- NaSr2AlAs3 (space group #12): r2SCAN+rVV10 me* 0.42 m0